Computed values

crystal & space group & method & result \\
\hline
GaBP$_2$O$_8$ & P3$_2$21 & DFT (r2SCAN) & cell volume V (Z = 3) 398.5 Å³; volume per atom 11.07 Å³ \\
anti-CdI2-type Ti$_2$O & P$\bar{3}$m1 & mBEEF & cell volume V (3 atoms) 36.47 Å³; volume per atom 12.16 Å³ \\
Tl$_2$Ga$_2$SSe$_3$ & P3m1 & r²SCAN+D3(BJ)-ATM & cell volume V 216.2 Å³; number of formula units Z 1 \\
AcIr$_2$BeB & Fdd2 & DFT (PBE) & cell volume V (Z = 8) 673.2 Å³; volume per atom 16.83 Å³ \\
In & R$\bar{3}$m & SevenNet-l3i5 (machine-learned potential) & cell volume V (hexagonal axes) 249.5 Å³; number of atoms in the cell 9; volume per atom 27.72 Å³ \\
ZrCl$_4$ & P2/c & PBE+D3(BJ) & cell volume V 275.5 Å³; number of atoms in the cell 10; volume per atom 27.55 Å³ \\
Hf2TeI2 & R3m & rev-vdW-DF2 & cell volume V (hexagonal axes, 15 atoms) 409.5 Å³ \\
orthorhombic Ir4BiPb3O14 & Pmma & DFT (r2SCAN) & cell volume V (44 atoms) 545.6 Å³ \\